We ran r2SCAN+U on Cr1 Fe3 O6 [C2] and found that its cell volume V is 432.0 Å³, its number of atoms in the cell is 40 and its volume per atom is 10.80 Å³.

When Ta4 W3 [R-3m] is calculated with DFT-PBEsol, the cell volume V (hexagonal axes) is 361.7 Å³ and the number of formula units Z is 3.

When Zr6C2ON2 [C2/m] is calculated with DFT-r2SCAN, the cell volume V (22 atoms) is 299.2 Å³.

We ran EAM (force field) on Mo3 Pt4 W1 [Fmm2] and found that its cell volume V is 517.2 Å³ and its number of formula units Z is 4.

We ran DFT-PBEsol on FePtPd2 [Fm-3m] and found that its cell volume V is 230.4 Å³, its number of formula units Z is 4 and its volume per atom is 14.40 Å³.

We ran SevenNet-0 (machine-learned potential) on O1 Ti6 [P-31c] and found that its cell volume V (Z = 2) is 214.3 Å³.

We ran DFT-r2SCAN on Hf3 Mg1 Pt2 [Pmc21] and found that its cell volume V is 238.1 Å³, its number of formula units Z is 2 and its volume per atom is 19.84 Å³.

When Hf2 O6 Te1 [P21/c] is calculated with r2SCAN+rVV10, the cell volume V (36 atoms) is 441.7 Å³.